According to PBE, orthorhombic SnHgCs₂S₄ [Fddd] has a cell volume (Z = 8) of 2369 Å³ and a volume per atom of 37.02 Å³.

According to r²SCAN, SnHg5Se5Te [P3m1] (remark: doubtful) has a volume of the conventional unit cell of 299.2 Å³ and a number of atoms in the cell of 12.

According to r²SCAN, rhombohedral V₃Sb₂ [R3̄m] has a unit cell volume (hexagonal axes) of 534.0 Å³ and a number of atoms in the cell of 30.

According to r2SCAN+rVV10, Rb2CuAsCl6 [Fm-3m] has a cell volume V of 981.6 Å³, a number of atoms in the cell of 40 and a volume per atom of 24.54 Å³.

According to optB86b-vdW, orthorhombic Al₂Ge₃ [Fmmm] has a unit-cell volume of 364.3 Å³ and a number of atoms in the cell of 20.

At the r²SCAN level, Zr3SiSe [Cmcm] shows a cell volume of 416.0 Å³, a number of formula units Z of 4 and a volume per atom of 20.80 Å³.

According to r2SCAN+rVV10, tetragonal SnAlAgTe₄ [I4̄] has a unit cell volume (Z = 2) of 464.1 Å³ and a volume per atom of 33.15 Å³.

At the HSE06 level, monoclinic In₂Ag₆Cu₃ [C2/m] shows a unit-cell volume of 372.8 Å³, a number of formula units Z of 2 and a volume per atom of 16.94 Å³.

According to PET-OMAD-S (machine-learned potential), cubic Hg₂SrCd [Fm3̄m] has a volume of the conventional unit cell (16 atoms) of 399.0 Å³ and a volume per atom of 24.94 Å³.

At the r²SCAN level, cubic PuPbBa₂O₆ [Fm3̄m] shows a unit cell volume (40 atoms) of 655.2 Å³ and a volume per atom of 16.38 Å³.

At the r²SCAN level, GeIrS [P21] shows a unit cell volume (12 atoms) of 199.0 Å³.

At the SCAN level, Ta2Nb [P-3m1] shows a cell volume V (3 atoms) of 53.01 Å³.

According to PBEsol, Pb2SiN4 [I-42d] has a volume of the unit cell (Z = 4) of 388.5 Å³.

According to r²SCAN, monoclinic barium metavanadate [C2/m] has a volume of the unit cell (18 atoms) of 302.2 Å³ and a volume per atom of 16.79 Å³.

According to r2SCANh, monoclinic InBe₈Mg₇S₁₆ [P2] has a cell volume V (64 atoms) of 1178 Å³.

According to MACE-MPA-0+D3(BJ) (machine-learned potential), Al2SeS [P3m1] has a volume of the unit cell of 187.5 Å³, a number of formula units Z of 2 and a volume per atom of 23.44 Å³.

At the HSE12s level, triclinic HgPb₂SeTe₂ [P1] shows a conventional cell volume (Z = 1) of 197.3 Å³.

According to r²SCAN, Cu2HgTiTe4 [P-42m] has a conventional cell volume (8 atoms) of 233.7 Å³.

At the PBEsol level, MgZnO2 [I41/amd] shows a volume of the conventional unit cell (16 atoms) of 152.8 Å³ and a volume per atom of 9.548 Å³.

At the PBE level, zinc blende magnesium selenide shows a cell volume V of 215.1 Å³ and a number of atoms in the cell of 8.

At the MS2 level, tetragonal Sr₂SeS [P4/mmm] shows a volume of the conventional unit cell of 116.4 Å³ and a number of formula units Z of 1.

At the HSE06 level, orthorhombic SnSi₃ [Pmn2₁] shows a unit cell volume of 186.4 Å³ and a number of formula units Z of 2.

At the PBEsol level, monoclinic BiSn₂Ag [P2₁/m] shows a unit cell volume (Z = 2) of 199.8 Å³.

At the GFN1-xTB (tight binding) level, monoclinic GeSi₃ [Cm] shows a volume of the unit cell of 540.4 Å³ and a number of formula units Z of 6.

According to r²SCAN, CuSc2O4 [P212121] has a conventional cell volume of 320.0 Å³ and a number of atoms in the cell of 28.

At the PET-OMAD-S (machine-learned potential) level, tetragonal Ga₂InP₃ [I4̄m2] shows a conventional cell volume of 261.6 Å³, a number of formula units Z of 2 and a volume per atom of 21.80 Å³.

At the PBEsol level, rhombohedral ZnMn₃S₂Te₂ [R3m] (remark: not the ground state) shows a unit cell volume (hexagonal axes, 24 atoms) of 590.2 Å³ and a volume per atom of 24.59 Å³.

At the r2SCANh level, Ba4Ti3O10 [Fmm2] shows a unit cell volume (Z = 4) of 945.2 Å³.

According to r²SCAN, tetragonal Zr₅Ge₄ [P4₁2₁2] has a volume of the conventional unit cell of 695.5 Å³ and a number of formula units Z of 4.

According to PBEsol, cristobalite silicon dioxide [P4₁2₁2] has a cell volume V of 177.6 Å³ and a number of atoms in the cell of 12.

According to r2SCAN+U, orthorhombic FeCuPb₂Sr₂O₆ [Pnc2] has a unit cell volume of 372.7 Å³ and a number of formula units Z of 2.

At the r2SCAN+D3 level, Cs2MgSn3Se8 [P212121] shows a unit-cell volume (56 atoms) of 1876 Å³ and a volume per atom of 33.50 Å³.